Calculated properties

MgBrCl (C2/m)
functional: r2SCAN+rVV10
electron effective mass: 0.34 m0

CSe2 (Pa-3)
functional: DFT (LDA)
electron effective mass: 1.82 m0

Gd₂V₂O₇ (No. 227)
functional: r2SCAN+U
electron effective mass: 0.61 m0

Na₂AuH₅ (No. 107)
functional: PBEsol+D3
electron effective mass: 0.44 m0

Hf2PtS6 (R-3)
functional: DFT (LDA)
remark: doubtful
electron effective mass: 1.15 m0

CaV2O4 (P21/m)
functional: r2SCAN+U
electron effective mass: 6.50 m0

silver aluminum telluride (No. 122), biaxial ε_∥ = -3%, (100) plane
functional: DFT (PBEsol)
electron effective mass: 0.11 m0

Sr₃MoN₄ (No. 15)
functional: DFT (r2SCAN)
electron effective mass: 1.20 m0

Cs2SF4Cl2 (I4/m)
functional: TPSS
remark: doubtful
electron effective mass: 2.35 m0

C₁₃H₁₁NO₅ (No. 2)
functional: r2SCAN+rVV10
electron effective mass: 7.20 m0

HgFeBr4 (P-42c)
functional: r2SCAN+U+rVV10
electron effective mass: 0.36 m0

Mn3Ta2O8 (I41/a)
functional: r2SCAN+U
electron effective mass: 17.00 m0